With r2SCAN+rVV10, we obtain for NaCl5 (Cm, No. 8) an effective electron mass m*_e (∥ [101]) of 0.36 m0, an effective mass of electrons along the crystallographic b axis of 2.3 m0 and an effective electron mass m*_e (∥ [10−1]) of 32 m0.
With r²SCAN, we obtain for Sb2O(SO4)(TeO3) (P-1, No. 2) an electron effective mass at 23° from [110] of 1.2 m0, an electron effective mass at 11° from [1−11] of 2.2 m0 and an electron effective mass at 14° from [1−1−1] of 12 m0.
With r2SCAN+rVV10, we obtain for Fr2Pt3S4 (Fmmm) a m_e*[100] of 0.68 m0, an effective mass of electrons along the crystallographic b axis of 1.3 m0 and an electron effective mass along c of 2.5 m0.
Calculations on NbS3 (P21/c) with r2SCAN+rVV10 yield an effective mass of electrons along the crystallographic b axis of 0.32 m0, a m_e*[100] of 0.68 m0 and an electron effective mass along c of 4.2 m0.